r²SCAN+rVV10 shifted to the HSE06 gap predicts that BaAu2GeSe2S2 (C2) has a refractive index at 589 nm for light polarized at 30° to a of 2.74, a n at 589 nm along the indicatrix axis 14° from the crystallographic c axis of 2.96 and a refractive index along the b axis at 589 nm of 2.99. r²SCAN+rVV10 shifted to the HSE06 gap predicts that C8H10F3N3O3 (P-1, no. 2) has a refractive index at 589 nm for light polarized at 47° to b of 1.45, a refractive index at 589 nm for light polarized at 46° to b of 1.73 and a n at 589 nm along the indicatrix axis 42° from the crystallographic c axis of 1.76. r²SCAN+rVV10 shifted to the HSE06 gap gives CaPbSn2Cl8 (P-1, no. 2) a refractive index at 589 nm for light polarized at 13° to a of 2.03, a refractive index at 589 nm for light polarized at 28° to b of 2.07 and a n at 589 nm along the indicatrix axis 28° from the crystallographic c axis of 2.11. r²SCAN+rVV10 shifted to the HSE06 gap predicts that NbHBr6 (P-1, no. 2) has a refractive index at 589 nm for light polarized at 37° to a of 2.34, a refractive index at 589 nm for light polarized at 24° to b of 2.84 and a n at 589 nm along the indicatrix axis 30° from the crystallographic c axis of 3.02. r²SCAN shifted to the HSE06 gap gives Er2Mo3O10(SeO3)2·H2O (P21/m, no. 11) a refractive index at 589 nm for light polarized at 4° to a of 2.07, a refractive index along the b axis at 589 nm of 2.17 and a refractive index (589 nm, nearly ⊥ ab plane) of 2.21. r²SCAN+rVV10 shifted to the HSE06 gap predicts that Mg2SnSe4 (Pnma, no. 62) has a refractive index along the a axis at 589 nm of 2.67, a refractive index along the b axis at 589 nm of 2.67 and a refractive index nc at 589 nm of 2.90. r²SCAN+rVV10 shifted to the HSE06 gap gives RhTe6I3 (R-3c, no. 167) an ordinary index no at 589 nm (E ⊥ c) of 4.32 and a refractive index nc at 589 nm of 4.73. r²SCAN shifted to the HSE06 gap gives Sc2AlCrS6 (R3) an ordinary index no at 589 nm (E ⊥ c) of 2.98 and a refractive index nc at 589 nm of 3.04. r²SCAN shifted to the HSE06 gap predicts that Pm2NpN4 (Pbam, no. 55) has a refractive index along the a axis at 589 nm of 2.92, a refractive index along the b axis at 589 nm of 2.95 and a refractive index nc at 589 nm of 2.94. r²SCAN+U shifted to the HSE06 gap gives Na4FeSbO6 (C2, no. 5) a n(589 nm, E ⊥ ab) of 1.80, a refractive index at 589 nm for light polarized at 5° to b of 1.89 and a refractive index at 589 nm for light polarized at 5° to a of 1.90. r²SCAN+U+rVV10 shifted to the HSE06 gap predicts that C6H18N2O10Te2V2 (P21/c, no. 14) has a refractive index along the b axis at 589 nm of 1.88, a refractive index at 589 nm for light polarized at 25° to a of 1.90 and a n at 589 nm along the indicatrix axis 23° from the crystallographic c axis of 1.97. r²SCAN+rVV10 shifted to the HSE06 gap predicts that CsRbAsP2 (Fmmm, no. 69) has a refractive index along the a axis at 589 nm of 2.23, a refractive index along the b axis at 589 nm of 2.09 and a refractive index nc at 589 nm of 4.35. r²SCAN+rVV10 shifted to the HSE06 gap predicts that Cs3CuBr5 (Ibam, no. 72) has a refractive index along the a axis at 589 nm of 1.53, a refractive index along the b axis at 589 nm of 1.77 and a refractive index nc at 589 nm of 1.69. r²SCAN+rVV10 shifted to the HSE06 gap predicts that K2InNpCl6 (C2/m, no. 12) has a refractive index along the b axis at 589 nm of 1.72, a refractive index (589 nm, nearly ⊥ ab plane) of 1.73 and a refractive index at 589 nm for light polarized at 10° to a of 1.74. r²SCAN+rVV10 shifted to the HSE06 gap gives C10H18Cu3N4O16P4 (P-1, no. 2) a refractive index at 589 nm for light polarized at 27° to a of 1.62, a refractive index at 589 nm for light polarized at 25° to b of 1.78 and a n at 589 nm along the indicatrix axis 57° from the crystallographic c axis of 1.80. r²SCAN+rVV10 shifted to the HSE06 gap predicts that C3H5ClN4O4 (P21/c, no. 14) has a refractive index at 589 nm for light polarized at 14° to a of 1.72, a refractive index along the b axis at 589 nm of 1.74 and a n at 589 nm along the indicatrix axis 10° from the crystallographic c axis of 1.80. r²SCAN+rVV10 shifted to the HSE06 gap predicts that BaTeS2 (Imm2, no. 44) has a refractive index along the a axis at 589 nm of 2.55, a refractive index along the b axis at 589 nm of 2.90 and a refractive index nc at 589 nm of 2.60. r²SCAN shifted to the HSE06 gap gives LuYO2(O2) (Cm, no. 8) a refractive index along the b axis at 589 nm of 1.89, a n at 589 nm along the indicatrix axis 32° from the crystallographic c axis of 1.89 and a refractive index at 589 nm for light polarized at 26° to a of 2.04. r²SCAN+rVV10 shifted to the HSE06 gap predicts that Hg3USe2F6 (C2/m) has a n at 589 nm along the indicatrix axis 12° from the crystallographic c axis of 2.08, a refractive index at 589 nm for light polarized at 9° to b of 2.38 and a refractive index at 589 nm for light polarized at 29° to a of 2.65. r²SCAN+U shifted to the HSE06 gap gives Fr3WF8 (I-42m, no. 121) an ordinary index no at 589 nm (E ⊥ c) of 1.65 and a refractive index nc at 589 nm of 1.67. r²SCAN+rVV10 shifted to the HSE06 gap gives AuAlTe2 (I-42m, no. 121) an ordinary index no at 589 nm (E ⊥ c) of 3.30 and a refractive index nc at 589 nm of 3.14. r²SCAN+U shifted to the HSE06 gap gives Bi2AlCrO6 (R3, no. 146) an ordinary index no at 589 nm (E ⊥ c) of 2.45 and a refractive index nc at 589 nm of 2.40. r²SCAN+U shifted to the HSE06 gap predicts that LiFeF5 (C2/c, no. 15) has a refractive index nc at 589 nm of 1.58, a refractive index along the b axis at 589 nm of 1.81 and a refractive index along a* (λ = 589 nm) of 1.83. r²SCAN+U shifted to the HSE06 gap gives Bi3MnO6 (Cmc21, no. 36) a refractive index along the a axis at 589 nm of 2.61, a refractive index along the b axis at 589 nm of 2.81 and a refractive index nc at 589 nm of 2.78. r²SCAN shifted to the HSE06 gap predicts that Na2S2O8 (P-1, no. 2) has a refractive index at 589 nm for light polarized at 45° to a of 1.52, a refractive index at 589 nm for light polarized at 9° to b of 1.52 and a n at 589 nm along the indicatrix axis 28° from the crystallographic c axis of 1.64. r²SCAN+rVV10 shifted to the HSE06 gap predicts that Sr6N3I2Cl (P-3m1, no. 164) has an ordinary index no at 589 nm (E ⊥ c) of 2.28 and a refractive index nc at 589 nm of 2.33. r²SCAN+U shifted to the HSE06 gap gives monoclinic LiV2(PO4)3 a refractive index along the b axis at 589 nm of 1.97, a n at 589 nm along the indicatrix axis 24° from the crystallographic c axis of 1.98 and a refractive index at 589 nm for light polarized at 59° to a of 2.07. r²SCAN shifted to the HSE06 gap gives γ-P3N5 (Imm2) a refractive index along the a axis at 589 nm of 2.26, a refractive index along the b axis at 589 nm of 2.16 and a refractive index nc at 589 nm of 2.14. r²SCAN shifted to the HSE06 gap gives BaSnO3 (P21/c, no. 14) a n at 589 nm along the indicatrix axis 21° from the crystallographic c axis of 1.97, a refractive index along the b axis at 589 nm of 2.00 and a refractive index at 589 nm for light polarized at 14° to a of 2.01. Experiment gives BaSnO3 (Pm-3m) a refractive index of 2.07. r²SCAN shifted to the HSE06 gap gives Ba3AlN3 (P21/c, no. 14) a refractive index at 589 nm for light polarized at 16° to a of 2.75, a n at 589 nm along the indicatrix axis 21° from the crystallographic c axis of 2.85 and a refractive index along the b axis at 589 nm of 2.92. r²SCAN+rVV10 shifted to the HSE06 gap predicts that As2Se2S (P-1, no. 2) has a refractive index (589 nm, nearly ⊥ ab plane) of 2.81, a refractive index along the a axis at 589 nm of 3.06 and a refractive index at 589 nm for light polarized at 12° to b of 3.41. Experiment gives As2Se2S (amorphous) a refractive index of 2.7 (at 1550 nm). r²SCAN shifted to the HSE06 gap + SOC gives Ag3BiTe3 (R-3, no. 148) an ordinary index no at 589 nm (E ⊥ c) of 3.83 and a refractive index nc at 589 nm of 4.35.